{"formula": "Ti₃SiN₂", "sg": "#194", "xc": "r2SCAN+DMFT at 600 K with no U on the anions, paramagnetic, from the conductivity under 0.5 eV", "ħω_p (DMFT, σ(ω) integrated from 0 to 0.5 eV) [eV]": 3.96}
{"formula": "ZrTiSbP", "sg": "P-3m1", "xc": "r2SCAN", "average Zr Bader charge [e]": 1.57, "average Ti Bader charge [e]": 1.41, "average Sb Bader charge [e]": -1.16, "average P Bader charge [e]": -1.82}
{"formula": "Fe₂(PO₄)Cl", "sg": "#15", "xc": "r2SCAN+U", "bulk-to-shear modulus ratio": 3.28, "compressional wave velocity [km s⁻¹]": 6.01, "vt [km s⁻¹]": 2.80, "Debye-averaged speed of sound [km s⁻¹]": 3.15, "Debye temp. [K]": 392, "κ_min [W/m·K]": 1.1}
{"formula": "ordered Hg₀.₂₅Cd₀.₇₅Te", "sg": "#115", "case": "mobile holes (h⁺)", "xc": "r2SCAN + SOC", "remark": "The undoped crystal's own electrons and holes change the coefficient by 10 μV/K or more up to 10¹⁸ per cm³ at 600 K and up to 10¹⁹ at 900 K, and the second set's often at heavier doping and lower temperature too. Those values, of which some even have their sign reversed, hang on the gap, and on giving electrons and holes the same relaxation time. r2SCAN usually makes a gap too narrow. HSE06 gives these bands a gap of 0.84 eV", "absolute Seebeck coefficient S(T = 300 K) at doping level N = 1e+18 cm⁻³ [μV/K]": 458, "absolute Seebeck coefficient S(T = 300 K) at doping level N = 1e+19 cm⁻³ [μV/K]": 264, "absolute Seebeck coefficient S(T = 300 K) at doping level N = 1e+20 cm⁻³ [μV/K]": 101, "absolute Seebeck coefficient S(T = 300 K) at doping level N = 1e+21 cm⁻³ [μV/K]": 35}